Computed values

HSE06 hybrid DFT predicts that a LaPbSbO6(11-20) slab (P312) (10.9 Å slab) has a surface ionization potential of 7.84 eV.
MVS gives an ordered In0.2Al0.8As0.6Sb0.4(100) slab (C2) (18.8 Å slab) a surface ionization potential of 5.49 eV.
r2SCAN meta-GGA gives a MgB2C2(010) slab (Pnnm) (half a layer of Mg termination above BC, from the bulk band edges) a surface ionization potential of 2.41 eV.
r2SCAN meta-GGA gives a KH2PO4(110) slab (Fdd2) (H termination above HO2, from the bulk band edges) a surface ionization potential of 7.11 eV.
HSE06 hybrid DFT gives the (010) surface of LaSi3N5 (P212121) (ending in La over N, Si and N, from the bulk band edges) a surface ionization potential of 4.21 eV.
r2SCAN+U gives a KBaFeO3(021) slab (Cmce) (Ba termination above O, from the bulk band edges) a surface ionization potential of 3.44 eV.
r2SCAN+SOC predicts that a RuTlF6(11-20) slab (R-3m) (3.9 Å slab) has a surface ionization potential of 8.09 eV.
HSE06 hybrid DFT predicts that a Ba2Nb6O15(TeO3)2(001) slab (C2/m) (half a layer of O termination above Ba, from the bulk band edges) has a surface ionization potential of 6.62 eV.
HISS predicts that the (11-20) surface of KScSe2 (R-3m) (5.9 Å film) has a surface ionization potential of 5.05 eV.
r2SCAN meta-GGA predicts that a BaMgZnP2(001) slab (Pnma) has a surface ionization potential of 3.38 eV.
r2SCAN+rVV10 predicts that a BaBi2S4(130) slab (Cmcm) (BaS termination above 2 S, from the bulk band edges) has a surface ionization potential of 4.67 eV.
r2SCAN meta-GGA predicts that a cubic SnO2(110) slab (Pa-3) (O termination above Sn2O2, from the bulk band edges) has a surface ionization potential of 7.52 eV. As measured, SnO2 (P42/mnm) has a surface ionisation energy of 7.9 eV (valence band maximum relative to vacuum).